## Ni$_{8}$La$_{3}$Si$_{6}$ (Fmmm, orthorhombic)
DFT (PBE) results
cell volume: 1044 Å³
number of formula units Z: 4

## Pt$_{8}$Zr (I4/mmm, tetragonal)
EAM (force field) results
cell volume (Z = 2): 287.7 Å³